First-principles data

r²SCAN+U+rVV10 predicts that ZrMnPbO$_5$ (space group R32, rhombohedral) has a cell volume per atom of 12.2 Å^3/atom.
PBEsol+D3(BJ) gives ZnCdBeSe$_3$ (space group Imm2, orthorhombic) a cell volume per atom of 21.5 Å^3/atom.
r2SCAN gives SrZr$_4$As$_6$O$_{24}$ (space group R$\bar{3}$, rhombohedral) a cell volume per atom of 16.0 Å^3/atom.
SevenNet-0 (machine-learned potential) predicts that InGa2Al3N6 (space group P3m1) (-2.25% biaxial strain in the (0001) plane) has a cell volume per atom of 11.5 Å^3/atom.
HSE06 predicts that ErCsS$_2$ (space group R$\bar{3}$m, rhombohedral) has a cell volume per atom of 28.7 Å^3/atom.
r2SCAN gives Al$_5$IrNiSr (space group Imm2, orthorhombic) a cell volume per atom of 18.2 Å^3/atom.
r²SCAN+rVV10 predicts that MgCl$_4$ (space group R$\bar{3}$m, rhombohedral) has a cell volume per atom of 25.6 Å^3/atom.
r²SCAN+rVV10 predicts that PaRb$_2$Cl$_6$ (space group P$\bar{3}$m1, trigonal) has a cell volume per atom of 30.1 Å^3/atom.